Simulation summary

Crystal & Symmetry & Theory & Remark & Result \\
\hline
MgSn2Zn2O5 & R3m & SevenNet-l3i5 (machine-learned potential) & - & volume of the conventional unit cell (hexagonal axes, Z = 3) 443.5 Å³ \\
PtS$_6$Cl$_2$ & P2$_1$/c & vdW-DF3-opt2 & - & volume of the conventional unit cell 471.2 Å³; number of atoms in the cell 18 \\
Sc$_3$PdH$_4$ & P4/mmm & r2SCAN meta-GGA & - & volume of the unit cell (8 atoms) 89.44 Å³; volume per atom 11.18 Å³ \\
Li3CdTi4Al4Ga4 & Fmm2 & HISS & - & unit cell volume 986.0 Å³; number of formula units Z 4 \\
ordered Sr$_{0.75}$Ca$_{0.25}$O & Cmmm & WC & - & unit-cell volume (16 atoms) 257.9 Å³; volume per atom 16.12 Å³ \\
Pt3S2Se2Te2 & P3m1 & HSE06+D3(BJ) & doubtful: it relaxed to a cell whose proportions differ from the given one's by over 8% & unit-cell volume 174.2 Å³; number of atoms in the cell 9 \\
LiMg$_6$FeO$_8$ & P4/mmm & DFT (PBE) & - & unit cell volume 151.2 Å³; number of formula units Z 1 \\
Cd$_3$In$_2$S$_6$ & P3m1 & r2SCAN+rVV10 & - & cell volume V (Z = 1) 268.3 Å³ \\
Tb$_2$CdTl$_3$ & Cmmm & r2SCAN meta-GGA & - & cell volume V 312.7 Å³; number of atoms in the cell 12 \\
TeSe & P4/mmm & DFT (PBEsol) & - & unit cell volume 52.84 Å³; number of atoms in the cell 2 \\
Nb$_3$IrNi$_2$ & P4/mmm & HSE06 hybrid DFT & - & unit cell volume 87.50 Å³; number of formula units Z 1 \\
AgNiCoO$_4$ & P2/m & HSEsol & - & volume of the unit cell 157.6 Å³; number of atoms in the cell 14 \\
SrCd$_2$YTe$_4$ & P2/m & BEEF-vdW & - & cell volume (8 atoms) 270.5 Å³; volume per atom 33.81 Å³ \\
B2 ScPt & Pm$\bar{3}$m & r2SCANh & - & conventional cell volume 35.32 Å³; number of formula units Z 1 \\
MnCo2Pb & Fm-3m & PET-OMat-S (machine-learned potential) & - & volume of the conventional unit cell (16 atoms) 226.3 Å³ \\
LuWO$_4$ & P2/c & r2SCAN+SOC & - & cell volume V (Z = 2) 141.3 Å³; volume per atom 11.77 Å³ \\
HfTiW$_2$Si$_4$ & Pmm2 & PET-OMat-S (machine-learned potential) & - & volume of the unit cell 125.7 Å³; number of atoms in the cell 8 \\
AgRhS2 & P63/mmc & r2SCAN+rVV10 & - & volume of the conventional unit cell (8 atoms) 152.4 Å³ \\
Hg$_3$BeTe$_2$Cl$_4$ & P6$_3$mc & r2SCAN+rVV10 & - & conventional cell volume 602.4 Å³; number of atoms in the cell 20 \\
ordered Ca$_{0.25}$Ba$_{0.75}$ & Pm$\bar{3}$m & DFT (PBEsol) & - & cell volume 216.9 Å³; number of atoms in the cell 4 \\
InSbTe4 & Cmmm & DFT (PBE) & - & unit cell volume (Z = 2) 453.1 Å³ \\
4H-silicon carbide & P6$_3$mc & r2SCAN meta-GGA & - & unit cell volume (8 atoms) 82.59 Å³ \\
TaPd$_7$ & I4/mmm & GFN1-xTB (tight binding) & - & unit cell volume 242.8 Å³; number of formula units Z 2 \\
WC-type niobium nitride & - & PW91 & - & cell volume (2 atoms) 21.92 Å³; volume per atom 10.96 Å³ \\